{"formula": "tetragonal DyCuOSe", "sg": "P4/nmm", "xc": "TASK", "remark": "not the ground state", "net moment per formula unit [μB]": 5.0}
{"formula": "La5P4Se", "sg": "Immm", "xc": "r2SCAN+rVV10", "net moment [μB/formula unit]": 0.00}